* BaPtSi3 [I4mm, #107]: PET-OMAD-S (machine-learned potential) conventional cell volume (10 atoms) 192.4 Å³
* PtSeTe [P3m1, #156]: PET-MAD-S 1.6 (machine-learned potential) conventional cell volume (Z = 1) 72.62 Å³
* AgCuSn [I4/mmm, #139]: DFT-PBEsol conventional cell volume 214.0 Å³, number of atoms in the cell 12
* LiEuBrCl2 [Pnma, #62]: DFT-r2SCAN conventional cell volume 480.8 Å³, number of atoms in the cell 20, volume per atom 24.04 Å³
* CaSnF6 [P21/c, #14]: rev-vdW-DF2 conventional cell volume 271.5 Å³, number of formula units Z 2
* Hf2NiSi2 [P4/mbm]: DFT-PBEsol conventional cell volume (10 atoms) 153.2 Å³
* ScRhGa [P-6m2, #187]: LAK conventional cell volume 52.35 Å³, number of formula units Z 1
* NaNiAsO4 [R-3]: r²SCAN+U conventional cell volume (hexagonal axes, 42 atoms) 561.5 Å³, volume per atom 13.37 Å³
* NaGaO2 [I-42d, #122]: HISS conventional cell volume (Z = 4) 205.4 Å³
* HgSiF6 [R-3]: AM05 conventional cell volume (hexagonal axes) 291.9 Å³, number of atoms in the cell 24, volume per atom 12.16 Å³
* B2AsSb [R3m, #160]: DFT-PBEsol conventional cell volume (hexagonal axes, Z = 3) 189.5 Å³, volume per atom 15.79 Å³
* SbB3N2P2 [P3m1]: MACE-MPA-0 (machine-learned potential) (remark: doubtful: it relaxed to a cell whose proportions differ from the given one's by over 8%) conventional cell volume (Z = 1) 104.8 Å³
* Li3Ca2Sc3 [Amm2]: DFT-HSE06 conventional cell volume (16 atoms) 426.0 Å³, volume per atom 26.63 Å³
* Zr2HfTaC2N2 [C2/m, #12]: DFT-HSE06 conventional cell volume (32 atoms) 379.3 Å³
* FeReF7 [P21, #4]: r²SCAN+U+rVV10 conventional cell volume (36 atoms) 478.4 Å³
* Al2PAs [R3m, #160]: DFT-PBE conventional cell volume (hexagonal axes) 265.9 Å³, number of atoms in the cell 12, volume per atom 22.16 Å³
* Na2CdBr4 [Cmmm, #65]: r²SCAN+rVV10 conventional cell volume 395.5 Å³, number of atoms in the cell 14, volume per atom 28.25 Å³
* Mo2S3Se [P-3m1, #164]: MACE-MPA-0+D3(BJ) (machine-learned potential) conventional cell volume (12 atoms) 220.3 Å³, volume per atom 18.36 Å³
* Sc5Al3N8 [Immm, #71]: DFT-HSE06 conventional cell volume 328.9 Å³, number of atoms in the cell 32, volume per atom 10.28 Å³
* Na4AgI5 [Immm, #71]: DFT-r2SCAN conventional cell volume (20 atoms) 651.1 Å³
* VIrRh [P63/mmc]: SevenNet-0 (machine-learned potential) conventional cell volume (6 atoms) 84.17 Å³, volume per atom 14.03 Å³
* MoZn2Al [P4/mmm, #123]: DFT-r2SCAN conventional cell volume 56.85 Å³, number of atoms in the cell 4
* As2Se3 [Pnma, #62]: r²SCAN+D3(BJ) conventional cell volume (Z = 4) 496.3 Å³
* FeAu7 [Im-3m, #229]: MACE-MPA-0 (machine-learned potential) conventional cell volume (Z = 2) 284.0 Å³